Simulation summary

Tb6RhBr10 (P-1)
functional: r²SCAN+rVV10
site moments without 4f moments (Rh): -0.06 μB